DFT results

PdAu4 [#12]
functional: DFT (r2SCAN)
imaginary dielectric function ε2 (interband only) at 3 eV: 8.5
imaginary dielectric function ε2 (interband only) at 5 eV: 5.2

ScPd3Cu2 [#65]
functional: DFT (r2SCAN)
zz component of the Sc electric-field-gradient tensor in its principal axis system: -0.72 ×10²¹ V/m²
scandium electric field gradient (EFG) asymmetry parameter: 0.31
Sc NQCC (absolute value): 3.81 MHz
frequency of the uppermost Sc NQR line: 0.809 MHz

MgNbZn2 (110) [#123], 8.3 Å thin film
functional: hybrid DFT (HSE06)
calculated bandgap: 0.0 eV

IrPdB [#43], dilute Y impurity
functional: DFT (r2SCAN)
remark: it replaces Pd
ΔH_soln (at solute saturation): 0.45 eV
volume change: 9.1 Å³ per solute atom

W2Mn21C6 [Fm-3m]
functional: DFT (r2SCAN)
W 5d projected DOS at the Fermi level (states/eV per W atom): 0.29
Mn 3d projected DOS at the Fermi level (states/eV per Mn atom): 0.47
C 2p projected DOS at the Fermi level (states/eV per C atom): 0.078

Ti4Tc4Si7 (321) [#139]
functional: DFT (r2SCAN)
surface formation energy: 2.1 J/m^2

Ag3SF6 [Cmc21]
functional: r2SCAN+rVV10
minimum sulfur–fluorine bond distance d_min: 1.56 angstrom
minimum silver–fluorine bond distance d_min: 2.32 angstrom

SrUO2(TeO3)2 [#12]
functional: r2SCAN+rVV10
Te 5p orbital occupancy per atom: 1.9
VBM-referenced center of mass of the occupied Te 5p partial DOS: -3.74 eV
O 2p orbital occupancy per atom: 4.8
VBM-referenced center of mass of the occupied O 2p partial DOS: -2.23 eV

Sc4ZrCd5 [#123]
functional: DFT-PBEsol
bulk modulus K: 81 GPa

Cs4GeSiS6 [#8]
functional: r2SCAN+rVV10
average volume per atom: 33 Å³ per atom

ZrS2 [#227], T = 300 K
functional: DFT (r2SCAN)
κph: 4.8 W/(m·K)
isotopically pure κph: 4.9 W/(m·K)
lattice thermal conductivity including grain-boundary scattering (100 nm grains): 2.9 W/(m·K)
thermal diffusivity due to phonons: 3.1 mm²/s
CV/V: 1.57 MJ/(m³ K)
heat-capacity-weighted anharmonic linewidth (% of frequency): 3.2
experiment: ZrS2 (P-3m1): thermal conductivity = 2.22 W/(m K)

rock-salt SnP [#225]
functional: DFT (r2SCAN)
density of states at the Fermi level: 0.30 per eV per atom

V3Zn [#65]
functional: DFT (r2SCAN)
remark: metallic, and in good metals electrons carry most of the heat
electronic thermal conductivity LσT at 300 K (Wiedemann–Franz): 26 W/(m·K)
K/G: 2.61
P-wave velocity VP: 5.26 km s⁻¹
transverse acoustic velocity: 2.65 km s⁻¹
Debye sound velocity vD: 2.97 km s⁻¹
ΘD: 372 K
minimum lattice thermal conductivity: 1.0 W/(m·K)

FePt4ZnGa2 [#123]
functional: DFT (r2SCAN)
net magnetization: 0.0 Bohr magnetons per atom

Sr2GaO3Cl [#129]
functional: DFT (r2SCAN)
zz component of the Ga electric-field-gradient tensor in its principal axis system: 1.31 ×10²¹ V/m²
gallium electric field gradient (EFG) asymmetry parameter: 0.00
Ga NQCC (absolute value): 5.40 MHz
frequency of the uppermost Ga NQR line: 2.70 MHz
zz component of the Cl electric-field-gradient tensor in its principal axis system: 0.28 ×10²¹ V/m²
chlorine electric field gradient (EFG) asymmetry parameter: 0.00

ZrCo2GaAl4 [#139]
functional: DFT (r2SCAN)
mean Bader atomic volume of zirconium: 15.6 Å3
mean Bader atomic volume of cobalt: 21.2 Å3
mean Bader atomic volume of gallium: 20.3 Å3
mean Bader atomic volume of aluminum: 9.0 Å3

Sc4ZrN4 [#8], spin-orbit: if heavy
functional: anisotropic Eliashberg theory in r2SCAN
anisotropic Eliashberg Tc (r2SCAN, with any spin-orbit correction): 0.2 K

K3I2Br [#71]
functional: r2SCAN+rVV10
formation energy: -1.8 eV per atom

Ta6Ga5 [#194]
functional: DFT (r2SCAN)
unscreened plasma frequency: 2.90 eV
root-mean-square Fermi velocity: 3.35 ×10⁵ m/s
ρλ: 21.5 ×10⁻¹⁶ Ω m²
smallest principal plasma frequency: 2.69 eV
maximum Drude plasma frequency: 3.27 eV
resistivity scaling figure of merit ρλ for the best axis: 17.7 ×10⁻¹⁶ Ω m²

NaFeAuI5 [#15]
functional: r2SCAN+SOC
magnetocrystalline anisotropy energy per unit volume: 0.19 MJ/m³
E_MAE: 0.37 meV per magnetic atom

CaPd(BO3)2 [#148]
functional: DFT (r2SCAN)
elastic constant C11: 279 GPa
elastic constant C12: 98.2 GPa
elastic constant C13: 88.8 GPa
elastic constant C33: 149 GPa
elastic constant C44: 53.6 GPa
elastic constant C14: 26.2 GPa

TiIrZn2 [F-43m], (110) surface, 12.9 Å film
functional: optB88-vdW
remark: doubtful: the cells may differ in a second way, such as a distortion that only some of them made, so their differences needn't come from the stated change
density of states N(E) averaged over approximately EF ± 0.2 eV: 0.662 states/eV per atom

La3Y2In [P-1]
functional: DFT (r2SCAN)
elastic constant C11: 60.6 GPa
elastic constant C12: 26.4 GPa
elastic constant C13: 19.1 GPa
elastic constant C22: 64.8 GPa
elastic constant C23: 26.9 GPa
elastic constant C33: 58.3 GPa

CaLa2Zn3 [#123], neutral missing Ca atom, 24-atom cell, chemical potentials of the pure elements
functional: PET-OMat-S (machine-learned potential)
formation energy: 1.9 eV